Computed values

[r²SCAN] tetragonal GeRu2Sc3 (P4/mmm): rigidity modulus = 64.2 GPa, Young's modulus = 166 GPa, Poisson's ratio = 0.29, density = 6.69 g/cm³, bulk modulus = 132 GPa, universal anisotropy = 0.01
[r²SCAN] trigonal La3N2O (P-3m1): rigidity modulus = 67.5 GPa, Young's modulus = 173 GPa, Poisson's ratio = 0.28, density = 7.05 g/cm³, bulk modulus = 129 GPa, universal anisotropy = 0.02
[r²SCAN] trigonal LaO6SbZr (P312): rigidity modulus = 55 GPa, Young's modulus = 146 GPa
[r²SCAN] monoclinic Ag2GeHgS2Se2 (Pc): rigidity modulus = 14 GPa, Young's modulus = 39 GPa